Computed values

With r2SCAN+rVV10, we obtain for P6/mmm CoSn(0001) on P63/mmc Ti3SiC2(0001) a W_sep of 4.81 J/m2, a minimum interfacial distance of 2.21 Å and a work function difference (film minus the substrate) of -0.25 eV.